Computed values

With r²SCAN+SOC, we obtain for positive charge carriers (holes) in orthorhombic BaErCuS3 (No. 63) a thermopower S with 1e+18 carriers/cm³ at 300 K of 505 μV K⁻¹, a thermopower S with 1e+19 carriers/cm³ at 300 K of 311 μV K⁻¹, a thermopower S with 1e+20 carriers/cm³ at 300 K of 148 μV K⁻¹ and a thermopower S with 1e+21 carriers/cm³ at 300 K of 67 μV K⁻¹.

Calculations on positive charge carriers (holes) in monoclinic CuNb3O8 (No. 14) with HSE06+SOC (remark: The holes are so heavy that they may hop rather than move in bands, which the calculation assumes) yield a thermopower S with 1e+18 carriers/cm³ at 300 K of 743 μV K⁻¹, a thermopower S with 1e+19 carriers/cm³ at 300 K of 545 μV K⁻¹, a thermopower S with 1e+20 carriers/cm³ at 300 K of 346 μV K⁻¹ and a thermopower S with 1e+21 carriers/cm³ at 300 K of 146 μV K⁻¹.

Calculations on tetragonal AgCu2SbTe4 (No. 121) (-0.75% biaxial strain in the (110) plane) with MACE-MPA-0 (machine-learned potential) yield a frequency of the lowest Γ-point optical mode (negative values denote imaginary frequencies) of 38.82 cm-1.

With DFT (r2SCAN), we obtain for trigonal La2Pd3PtAl2 (No. 156) a worst-axis ρ0λ of 20.5 ×10⁻¹⁶ Ω m².